DFT results

crystal, space group, functional, unit cell volume (16 atoms) [Å³], volume per atom [Å³]
Li₃SbS₄, #31, DFT-PBEsol, 343.8, 21.49